{"compound": "Ni4Cu3LaO12", "space_group": "Im-3", "method": "HSE06", "calculated VBM–CBM gap [eV]": 0.00}
{"compound": "Co4Pd4Fe", "space_group": "C2/m", "method": "HSE06", "calculated VBM–CBM gap [eV]": 0.00}
{"compound": "C10H18N2NiO8", "space_group": "P21/c", "method": "r2SCAN+rVV10", "bulk modulus B [GPa]": 21}
{"compound": "TiZrSnS6", "space_group": "Cm", "method": "MACE-MPA-0+D3(BJ) (machine-learned potential)", "average volume per atom [Å^3/atom]": 21.1}